Computed values

r2SCAN+rVV10 run on NbSe3 (niobium triselenide) (Cmcm) finished: mean interband ε″ (800–2500 nm) = 8.6
r2SCAN meta-GGA run on YAl3Ge3 (R-3) finished: mean interband ε″ (800–2500 nm) = 7.5
r2SCAN meta-GGA run on YRuPd2B (P4/mmm) finished: mean interband ε″ (800–2500 nm) = 27
r2SCAN meta-GGA run on YCu2GaAl (P4/nmm) finished: mean interband ε″ (800–2500 nm) = 29
r2SCAN meta-GGA run on Pd6ZnSi (I4/mmm) finished: mean interband ε″ (800–2500 nm) = 26
r2SCAN meta-GGA run on BaSrAuGe2Si (Fmmm) finished: mean interband ε″ (800–2500 nm) = 19
r2SCAN meta-GGA run on monoclinic TaNi3 finished: mean interband ε″ (800–2500 nm) = 34
r2SCAN meta-GGA run on Ti5Sn3Se (P63/mcm) finished: mean interband ε″ (800–2500 nm) = 36